DFT results

* La15GdO24 (C2), (110) surface, ending in LaO2 over O and, on the other side, ending in La3O4 over LaO2: r²SCAN mean surface energy 0.93 J/m², filled surface states above valence top 0.23 eV, empty surface states below conduction bottom 0.48 eV, mean tensile surface stress averaged over directions 0.3 N/m
* SrCaSnN (Cmcm, no. 63), (010)-oriented surface, Sn termination above Sn and, on the other side, Sr termination above N: r²SCAN mean surface energy 0.92 J/m², mean tensile surface stress averaged over directions 0.9 N/m